| crystal | symmetry | method | result |
|---|---|---|---|
| Ba$_2$HOBr | Cmme | r2SCAN+rVV10 | electrons per atom (filled shells, Ba 5p) 6.0; band centre from the valence band top (filled shells, Ba 5p) -10.92 eV; electrons per atom (filled shells, O 2p) 5.4; band centre from the valence band top (filled shells, O 2p) -0.68 eV; electrons per atom (filled shells, H 1s) 1.7; band centre from the valence band top (filled shells, H 1s) -0.57 eV |
| Sr$_2$Ir$_3$AgGa$_4$ | P$\bar{4}$m2 | DFT (r2SCAN) | electrons per atom (filled shells, Ga 4p) 2.3; band centre from the Fermi level (filled shells, Ga 4p) -3.25 eV |
| Cs$_2$KMoBr$_6$ | Fm$\bar{3}$m | r2SCAN+U+rVV10 | electrons per atom (filled shells, Br 4p) 5.6; band centre from the valence band top (filled shells, Br 4p) -1.50 eV |
| Mo$_2$NiRh$_9$ | P$\bar{1}$ | DFT (r2SCAN) | electrons per atom (filled shells, Mo 4d) 5.0; band centre from the Fermi level (filled shells, Mo 4d) -3.28 eV; electrons per atom (filled shells, Ni 3d) 8.8; band centre from the Fermi level (filled shells, Ni 3d) -1.94 eV; electrons per atom (filled shells, Rh 4d) 8.2; band centre from the Fermi level (filled shells, Rh 4d) -3.14 eV |
| Ca$_2$PdP$_2$ | C2/m | DFT (r2SCAN) | electrons per atom (filled shells, Pd 4d) 9.4; band centre from the Fermi level (filled shells, Pd 4d) -3.96 eV; electrons per atom (filled shells, P 3p) 4.3; band centre from the Fermi level (filled shells, P 3p) -4.01 eV |
| Ca4Pd3Zn | I4/mcm | DFT (r2SCAN) | electrons per atom (filled shells, Pd 4d) 9.7; band centre from the Fermi level (filled shells, Pd 4d) -3.01 eV; electrons per atom (filled shells, Zn 3d) 10; band centre from the Fermi level (filled shells, Zn 3d) -7.17 eV |
| La$_3$Au$_8$Ga$_3$ | C2/m | DFT (r2SCAN) | electrons per atom (filled shells, La 5d) 2.2; band centre from the Fermi level (filled shells, La 5d) -2.97 eV; electrons per atom (filled shells, La 4f) 0.2; band centre from the Fermi level (filled shells, La 4f) -2.40 eV; electrons per atom (filled shells, Au 5d) 9.6; band centre from the Fermi level (filled shells, Au 5d) -4.85 eV |
| La6SnGe2Te3 | C2/m | r2SCAN+rVV10 | electrons per atom (filled shells, La 5d) 2.0; electrons per atom (filled shells, La 4f) 0.1; band centre from the Fermi level (filled shells, La 4f) -1.25 eV; electrons per atom (filled shells, Sn 5s) 1.3; band centre from the Fermi level (filled shells, Sn 5s) -6.36 eV; electrons per atom (filled shells, Sn 5p) 3.0 |
| Li3FeHP2O8 | P-1 | r2SCAN+U | electrons per atom (filled shells, Fe 3d) 6.2; band centre from the valence band top (filled shells, Fe 3d) -3.15 eV; electrons per atom (filled shells, H 1s) 0.4; band centre from the valence band top (filled shells, H 1s) -9.38 eV; electrons per atom (filled shells, P 3p) 1.1; band centre from the valence band top (filled shells, P 3p) -6.86 eV |
| Sr$_2$NiPd$_4$Ga$_3$ | P$\bar{4}$m2 | DFT (r2SCAN) | electrons per atom (filled shells, Ni 3d) 9.0; band centre from the Fermi level (filled shells, Ni 3d) -1.09 eV; electrons per atom (filled shells, Pd 4d) 9.4; band centre from the Fermi level (filled shells, Pd 4d) -3.43 eV; electrons per atom (filled shells, Ga 4s) 1.4; band centre from the Fermi level (filled shells, Ga 4s) -6.58 eV |
| K$_4$NaF$_6$ | R$\bar{3}$c | DFT (r2SCAN) | electrons per atom (filled shells, K 3p) 6.0; band centre from the Fermi level (filled shells, K 3p) -9.69 eV; electrons per atom (filled shells, F 2p) 5.7; band centre from the Fermi level (filled shells, F 2p) -0.83 eV |
| BaLa$_2$Ti$_3$O$_{10}$ | P2$_1$/m | DFT (r2SCAN) | electrons per atom (filled shells, Ba 5p) 5.9; band centre from the valence band top (filled shells, Ba 5p) -10.34 eV; electrons per atom (filled shells, La 5d) 1.1; band centre from the valence band top (filled shells, La 5d) -2.56 eV; electrons per atom (filled shells, La 4f) 0.2; band centre from the valence band top (filled shells, La 4f) -1.50 eV |
| Zr$_4$MnNiAs$_2$ | Pm | DFT (r2SCAN) | electrons per atom (filled shells, As 4s) 1.5; band centre from the Fermi level (filled shells, As 4s) -12.00 eV; electrons per atom (filled shells, As 4p) 3.8; band centre from the Fermi level (filled shells, As 4p) -4.14 eV |
| RhPd$_2$Pt$_6$ | C2/m | DFT (r2SCAN) | electrons per atom (filled shells, Rh 4d) 8.1; band centre from the Fermi level (filled shells, Rh 4d) -2.76 eV; electrons per atom (filled shells, Pd 4d) 9.2; band centre from the Fermi level (filled shells, Pd 4d) -2.92 eV; electrons per atom (filled shells, Pt 5d) 8.9; band centre from the Fermi level (filled shells, Pt 5d) -3.40 eV |
| BaAg$_2$F$_8$ | I422 | DFT (r2SCAN) | electrons per atom (filled shells, Ag 4d) 8.9; band centre from the valence band top (filled shells, Ag 4d) -2.88 eV; electrons per atom (filled shells, Ba 5p) 5.9; band centre from the valence band top (filled shells, Ba 5p) -8.88 eV; electrons per atom (filled shells, F 2p) 5.6; band centre from the valence band top (filled shells, F 2p) -1.92 eV |
| Ca$_2$RhIr$_3$Sb$_4$ | P$\bar{4}$m2 | DFT (r2SCAN) | electrons per atom (filled shells, Rh 4d) 8.6; band centre from the Fermi level (filled shells, Rh 4d) -2.70 eV; electrons per atom (filled shells, Ir 5d) 8.3; band centre from the Fermi level (filled shells, Ir 5d) -3.03 eV; electrons per atom (filled shells, Sb 5s) 1.6; band centre from the Fermi level (filled shells, Sb 5s) -10.48 eV |
| RbKTiO3 | P21/m | DFT (r2SCAN) | electrons per atom (filled shells, Rb 4p) 6.0; band centre from the valence band top (filled shells, Rb 4p) -9.61 eV; electrons per atom (filled shells, K 3p) 6.0; band centre from the valence band top (filled shells, K 3p) -12.11 eV; electrons per atom (filled shells, Ti 3d) 2.1; band centre from the valence band top (filled shells, Ti 3d) -2.21 eV |
| Tl3ThF7 | Cmcm | DFT (r2SCAN) | electrons per atom (filled shells, Th 5f) 0.5; band centre from the valence band top (filled shells, Th 5f) -3.52 eV; electrons per atom (filled shells, F 2p) 5.5; band centre from the valence band top (filled shells, F 2p) -3.22 eV |
| Mg$_3$Ni$_2$In | Fd$\bar{3}$m | DFT (r2SCAN) | electrons per atom (filled shells, Ni 3d) 9.0; band centre from the Fermi level (filled shells, Ni 3d) -1.54 eV; electrons per atom (filled shells, In 5s) 1.5; band centre from the Fermi level (filled shells, In 5s) -6.26 eV; electrons per atom (filled shells, In 5p) 3.0; band centre from the Fermi level (filled shells, In 5p) -3.31 eV |
| HfPdAgIn | F$\bar{4}$3m | DFT (r2SCAN) | electrons per atom (filled shells, In 5s) 1.1; band centre from the Fermi level (filled shells, In 5s) -6.58 eV; electrons per atom (filled shells, In 5p) 2.6; band centre from the Fermi level (filled shells, In 5p) -3.12 eV |
| Co$_5$NiPt$_2$ | Pbam | DFT (r2SCAN) | electrons per atom (filled shells, Co 3d) 7.7; band centre from the Fermi level (filled shells, Co 3d) -2.83 eV; electrons per atom (filled shells, Ni 3d) 8.8; band centre from the Fermi level (filled shells, Ni 3d) -2.22 eV; electrons per atom (filled shells, Pt 5d) 9.1; band centre from the Fermi level (filled shells, Pt 5d) -4.04 eV |
| NaTl$_3$In$_2$Br$_6$ | C2/m | r2SCAN+rVV10 | electrons per atom (filled shells, Br 4p) 5.4; band centre from the valence band top (filled shells, Br 4p) -2.51 eV |
| Cs3La2DyTe6 | No. 12 | r2SCAN+rVV10 | electrons per atom (filled shells, Cs 5p) 6.0; band centre from the valence band top (filled shells, Cs 5p) -8.40 eV; electrons per atom (filled shells, La 5d) 1.8; electrons per atom (filled shells, La 4f) 0.2; band centre from the valence band top (filled shells, La 4f) -0.74 eV; electrons per atom (filled shells, Dy 5d) 1.8 |
| Rb$_2$Mo$_9$S$_{11}$ | R$\bar{3}$c | DFT (r2SCAN) | electrons per atom (filled shells, Rb 4p) 6.0; band centre from the Fermi level (filled shells, Rb 4p) -11.22 eV; electrons per atom (filled shells, Mo 4d) 5.1; band centre from the Fermi level (filled shells, Mo 4d) -2.51 eV; electrons per atom (filled shells, S 3p) 4.5; band centre from the Fermi level (filled shells, S 3p) -3.58 eV |
| ScIrSi$_2$ | Pnma | DFT (r2SCAN) | electrons per atom (filled shells, Sc 3d) 2.0; band centre from the Fermi level (filled shells, Sc 3d) -2.75 eV; electrons per atom (filled shells, Ir 5d) 8.1; band centre from the Fermi level (filled shells, Ir 5d) -3.90 eV; electrons per atom (filled shells, Si 3p) 2.9; band centre from the Fermi level (filled shells, Si 3p) -4.50 eV |
| Au$_7$Sb | C2/m | DFT (r2SCAN) | electrons per atom (filled shells, Au 5d) 9.8; band centre from the Fermi level (filled shells, Au 5d) -4.35 eV; electrons per atom (filled shells, Sb 5s) 1.9; band centre from the Fermi level (filled shells, Sb 5s) -9.31 eV; electrons per atom (filled shells, Sb 5p) 3.4; band centre from the Fermi level (filled shells, Sb 5p) -4.26 eV |
| CuZnSb$_2$ | Amm2 | DFT (r2SCAN) | electrons per atom (filled shells, Sb 5p) 3.7; band centre from the Fermi level (filled shells, Sb 5p) -3.14 eV |
| Rb$_2$ZnSe$_2$ | Ibam | r2SCAN+rVV10 | electrons per atom (filled shells, Rb 4p) 6.0; band centre from the valence band top (filled shells, Rb 4p) -10.58 eV; electrons per atom (filled shells, Zn 3d) 10; band centre from the valence band top (filled shells, Zn 3d) -5.88 eV; electrons per atom (filled shells, Se 4p) 5.3; band centre from the valence band top (filled shells, Se 4p) -1.16 eV |
| C$_{12}$H$_{17}$N$_3$O$_3$ | P$\bar{1}$ | r2SCAN+rVV10 | electrons per atom (filled shells, N 2p) 3.1; band centre from the valence band top (filled shells, N 2p) -6.29 eV |
| C13H8CuN4O6 | P-1 | r2SCAN+rVV10 | electrons per atom (filled shells, N 2p) 3.3; band centre from the valence band top (filled shells, N 2p) -5.05 eV; electrons per atom (filled shells, H 1s) 0.6; band centre from the valence band top (filled shells, H 1s) -6.77 eV |
| Na4Sc3CrSe8 | R-3m | DFT (r2SCAN) | electrons per atom (filled shells, Sc 3d) 1.6; electrons per atom (filled shells, Cr 3d) 4.6; band centre from the valence band top (filled shells, Cr 3d) -2.06 eV; electrons per atom (filled shells, Se 4p) 4.9; band centre from the valence band top (filled shells, Se 4p) -2.20 eV |
| BaNiGe3 | I4mm | DFT (r2SCAN) | electrons per atom (filled shells, Ba 5p) 5.9; band centre from the Fermi level (filled shells, Ba 5p) -13.26 eV; electrons per atom (filled shells, Ni 3d) 8.9; band centre from the Fermi level (filled shells, Ni 3d) -1.89 eV; electrons per atom (filled shells, Ge 4s) 1.6; band centre from the Fermi level (filled shells, Ge 4s) -8.21 eV |